Simulation summary

With r2SCAN+rVV10, we obtain for rhombohedral P$_{2}$S$_{4}$Zr$_{5}$ (R$\bar{3}$m) a 450 nm reflectance of 40 %, a 550 nm reflectance of 56 %, a 633 nm reflectance of 63 % and a 650 nm reflectance of 62 %.
Calculations on tetragonal HfPt$_{6}$Ti (P4/mmm) with r²SCAN yield a 450 nm reflectance of 60 %, a 550 nm reflectance of 61 %, a 633 nm reflectance of 59 % and a 650 nm reflectance of 59 %.
Calculations on Ba3Pt4Ga2 (C2/m) with r²SCAN yield a 450 nm reflectance of 42 %, a 550 nm reflectance of 46 %, a 633 nm reflectance of 48 % and a 650 nm reflectance of 47 %.
Calculations on Y8As3PSe4 (R-3m) with r²SCAN yield a 450 nm reflectance of 25 %, a 550 nm reflectance of 19 %, a 633 nm reflectance of 8 % and a 650 nm reflectance of 7 %.
Calculations on Mn3Ir (Pmmn) with r²SCAN yield a 450 nm reflectance of 52 %, a 550 nm reflectance of 52 %, a 633 nm reflectance of 53 % and a 650 nm reflectance of 54 %.
Calculations on Li3Ba2HgSb4 (P-4m2) with r2SCAN+rVV10 yield a 450 nm reflectance of 44 %, a 550 nm reflectance of 35 %, a 633 nm reflectance of 33 % and a 650 nm reflectance of 32 %.
Calculations on hexagonal Cu$_{6}$TaZr$_{2}$ (P6/mmm) with r²SCAN yield a 450 nm reflectance of 60 %, a 550 nm reflectance of 63 %, a 633 nm reflectance of 62 % and a 650 nm reflectance of 61 %.